Within DFT-r2SCAN, MnFeNi$_{2}$B$_{4}$ in Pmm2 is found to have a unit cell volume (8 atoms) of 64.80 Å³ and a volume per atom of 8.100 Å³.